Na₂TlW₂Mo₂O₁₂ in Pmma was studied in r2SCAN, where its volume of the conventional unit cell (38 atoms) equals 467.4 Å³. GeSiO₄ in Cmmm was studied in LDA, where its volume of the conventional unit cell equals 100.2 Å³ and its number of formula units Z equals 2. LuCoZn in Imma was studied in r2SCAN, where its volume of the conventional unit cell equals 187.0 Å³ and its number of atoms in the cell equals 12. Ca₂MgPAs in Cmc2₁ was studied in PET-MAD-S 1.6 (machine-learned potential), where its volume of the conventional unit cell (20 atoms) equals 488.5 Å³.